CoNb2O6 (Pbcn) / B3LYP / magnetic moment per atom: 0.33 μB/atom
trigonal Bi2Mn2Sr (P-3m1) / SCAN (remark: not the ground state) / magnetic moment per atom: 1.98 μB/atom
Sn3GeO8 (P3221) / HSE06 / magnetic moment per atom: 0.00 μB/atom
orthorhombic germania (Pmn21) / HSE06 / magnetic moment per atom: 0.00 μB/atom
tetragonal yttrium dicarbide (I4/mmm) / GGA-PBEsol / magnetic moment per atom: 0.00 μB/atom
trigonal Ti2MnSr3O9 (P-3m1) / r2SCAN+U / magnetic moment per atom: 0.00 μB/atom
ZnAuNi2, thin film exposing the (100) face, thickness: approx. 8 Å, indexing: ordered cell, substitution: Ag for outermost Au / GGA-PBEsol (remark: doubtful: the cells may differ in a second way, such as a distortion that only some of them made, so their differences needn't come from the stated change) / magnetic moment per atom: 0.07 μB/atom
monoclinic CrPd2Te6 (C2/m) / r2SCAN+rVV10 / magnetic moment per atom: 0.31 μB/atom
monoclinic Mn4FrO8 (C2/m) / r2SCAN+U / magnetic moment per atom: 0.08 μB/atom
NaDy3S4 (Pm-3m) / r²SCAN (remark: 4f moments left out) / magnetic moment per atom: 0.00 μB/atom
tetragonal Mg5B2 (I4/mcm) / r²SCAN / magnetic moment per atom: 0.00 μB/atom
tetragonal PuNaF4 (P4/mmm) / r2SCAN+U / magnetic moment per atom: 0.00 μB/atom
cubic ULi3N3 (Pm-3m) / HSE06 / magnetic moment per atom: 0.00 μB/atom
Cs2GaO2 (Ibam) / r²SCAN (remark: the magnetic order is undecided) / magnetic moment per atom: 0.05 μB/atom
cubic InAgLa2 (Fm-3m) / r²SCAN (remark: the magnetic order is undecided) / magnetic moment per atom: 0.08 μB/atom
monoclinic Al6Cr8Zr3ScC6 (Cm) / r²SCAN / magnetic moment per atom: 0.00 μB/atom
rutile-type calcium chloride / r²SCAN / magnetic moment per atom: 0.00 μB/atom
Rh4Co (I4/m), (110) surface, 12.5 Å film / HISS / magnetic moment per atom: 1.53 μB/atom
tetragonal Al4Gd2CaSiO12 (I41/acd) / r²SCAN (remark: the magnetic order is undecided) / magnetic moment per atom: 0.00 μB/atom
orthorhombic IrMnSrAs2 (F222), uniaxially strained by +1.6% along [001] / r²SCAN / magnetic moment per atom: 0.00 μB/atom
triclinic In2BiO5 (P1) / r2SCAN+rVV10 / magnetic moment per atom: 0.00 μB/atom
hexagonal GaMn6Ge (P-6m2) / r2SCAN+rVV10 / magnetic moment per atom: 2.55 μB/atom
hexagonal InLu3C (P63/mmc) / r²SCAN / magnetic moment per atom: 0.00 μB/atom
monoclinic TiMn2Te4 (C2/m) / r²SCAN / magnetic moment per atom: 1.43 μB/atom